compound  theory  interfacial distance [angstrom]
Ta(110)/SrO(001) interface  r2SCAN+rVV10  2.40
CuZn(110)/Li2SiO3(100) interface  r2SCAN+rVV10  2.37
RuAl(110)/HfC(110) interface  r2SCAN+rVV10  1.77
W(110)/MgO(001) interface  r2SCAN+rVV10  2.53